Formula	Symmetry	System	Theory	Remark	Result
SrAgSi3	I4mm	biaxially strained by -1.2% in the (110) plane	PET-MAD-S 1.6 (machine-learned potential)	-	lowest zone-center optical phonon frequency (negative if imaginary) 93.37 cm⁻¹
BaEr2Te4	Pnma	-	r2SCAN+rVV10	-	electric field gradient (EFG) V_zz at barium nuclei 1.42 ×10²¹ V/m²; EFG asymmetry (Ba) 0.34; Ba quadrupolar coupling constant C_Q (absolute value) 8.09 MHz; highest-frequency Ba NQR line 4.12 MHz
K3Tl3MnBr8	R-3m	-	r2SCAN+U+rVV10	-	energy above hull (E_hull) 41 meV atom⁻¹; mass density 4.31 g/cm³; E_form (SOC) -1.356 eV/atom
Zn4Ga3Al4	Amm2	-	r²SCAN	-	elastic constant C11 122 GPa; elastic constant C12 56.2 GPa; elastic constant C13 50.1 GPa; elastic constant C22 135 GPa; elastic constant C23 41.3 GPa; elastic constant C33 130 GPa
Co3RhAl4	P4/mmm	-	r²SCAN	-	formation energy from the elements -0.69 eV/atom
Cs2SO4	Pnma	interstitial O	r2SCAN with HSE06 band edges	-	zero-phonon line (ZPL) for electron capture at q = 0 3.78 eV
β-(Al0.125Ga0.875)2O3/β-(Al0.75In0.25)2O3 (substrate: β-Ga2O3(001))	-	-	a dielectric-dependent hybrid with spin–orbit coupling	this method failed a lab check: barrier for holes	VBO (β-(Al0.125Ga0.875)2O3 relative to β-(Al0.75In0.25)2O3) 0.291 eV
Pr3Ni4Ge4	Immm	-	r²SCAN	-	bulk resistivity at room temperature 55.0 uOhm cm